We ran DFT (PBEsol) on Co<sub>3</sub>Ag (P6<sub>3</sub>/mmc, No. 194) (remark: another spin order may be lower) and found that its total magnetic moment is 5.29 μB per formula unit. When Te2Br (Imm2) is calculated with r²SCAN+rVV10, the total magnetic moment is 0.00 μB per formula unit.